{"compound": "MnGa₃As₄", "space_group": "P4̄3m, cubic", "method": "r2SCAN", "shear modulus [GPa]": 20, "E [GPa]": 54}
{"compound": "PtBe", "space_group": "P2₁3, cubic", "method": "r2SCAN", "shear modulus [GPa]": 75, "E [GPa]": 201}
{"compound": "diamond cubic Si", "space_group": "Fd-3m", "system": "Sb on Si's site next to interstitial N", "method": "HSE06", "pairing energy for Sb_Si (q = +1) + Nᵢ (q = +1) ⇌ (Sb_Si–Nᵢ) (q = +2) (positive = bound) [eV]": 0.00, "pairing energy for Sb_Si (q = +1) + Nᵢ (q = 0) ⇌ (Sb_Si–Nᵢ) (q = +1) (positive = bound) [eV]": 0.32, "pairing energy for Sb_Si (q = +1) + Nᵢ (q = -1) ⇌ (Sb_Si–Nᵢ) (q = 0) (positive = bound) [eV]": 0.79}
{"compound": "SrMg₃SiN₄", "space_group": "I4₁/a, tetragonal", "method": "AM05", "formation energy [eV per atom]": -0.98}